formula	space group	method	result
β-MnO2	P42/mnm	DFT-r2SCAN	unit cell volume (Z = 2) 54.96 Å³
EuZn2Ge2	I4/mmm	PET-OMat-S (machine-learned potential)	unit cell volume 201.9 Å³; number of formula units Z 2
orthorhombic Fe3Co3Ni	Fmm2, No. 42	EAM (force field)	unit cell volume 317.6 Å³; number of formula units Z 4
monoclinic Sr2GeO2S2	C2/m, No. 12	MACE-MPA-0 (machine-learned potential)	unit cell volume 262.5 Å³; number of formula units Z 2
orthorhombic AsCl3	P212121, No. 19	r²SCAN+D4	unit cell volume 453.4 Å³; number of formula units Z 4; volume per atom 28.34 Å³
triclinic CoF4	P1, No. 1	r²SCAN+U	unit cell volume (15 atoms) 231.4 Å³; volume per atom 15.43 Å³
trigonal GaAl2PAs2	P3m1, No. 156	PET-MAD-S 1.6 (machine-learned potential)	unit cell volume (6 atoms) 132.2 Å³
β-GaN	-	Tersoff (force field)	unit cell volume (8 atoms) 91.03 Å³; volume per atom 11.38 Å³
orthorhombic CoSnH3	Cmcm, No. 63	DFT (LDA)	unit cell volume (20 atoms) 191.9 Å³; volume per atom 9.595 Å³
orthorhombic Li4Sr2CaAs4	Immm, No. 71	DFT-r2SCAN	unit cell volume (22 atoms) 455.6 Å³; volume per atom 20.71 Å³
triclinic Li2CaZrCl8	P-1, No. 2	r²SCAN+rVV10	unit cell volume 299.2 Å³; number of atoms in the cell 12; volume per atom 24.93 Å³
rutile SnO2	P42/mnm	PBE+D3	unit cell volume 77.07 Å³; number of atoms in the cell 6; volume per atom 12.85 Å³
tetragonal Bi2O2Te	I4/mmm, No. 139	PET-MAD-S 1.6 (machine-learned potential)	unit cell volume (10 atoms) 203.2 Å³
orthorhombic SiP	-	r²SCAN+rVV10	unit cell volume 994.6 Å³; number of atoms in the cell 48
Mn3F8	C2/m	r²SCAN+U	unit cell volume (22 atoms) 287.3 Å³; volume per atom 13.06 Å³
trigonal NaHf2N3	P-3m1, No. 164	DFT-r2SCAN	unit cell volume 75.51 Å³; number of formula units Z 1
tetragonal NaAgCaSnS4	I-4, No. 82	vdW-DF3-opt2	unit cell volume (16 atoms) 428.3 Å³
Hf3TiO8	P-1	DFT-r2SCAN	unit cell volume (24 atoms) 267.1 Å³
CoTe2	Pnnm	DFT (LDA)	unit cell volume (6 atoms) 124.5 Å³
monoclinic Hf2Ta3NbC6	Pm, No. 6	MACE-MPA-0 (machine-learned potential)	unit cell volume (12 atoms) 139.0 Å³; volume per atom 11.59 Å³
orthorhombic BaYZrPdAu	Cmcm, No. 63	DFT-r2SCAN	unit cell volume (Z = 8) 1162 Å³
monoclinic Li4Sr3Si2N6	C2/m, No. 12	DFT-r2SCAN	unit cell volume 365.4 Å³; number of atoms in the cell 30
hexagonal K2NaSb	P63mc, No. 186	PET-OMAD-S (machine-learned potential)	unit cell volume (8 atoms) 303.2 Å³
GeTeSe	Pmmn	r²SCAN+rVV10	unit cell volume (Z = 2) 173.2 Å³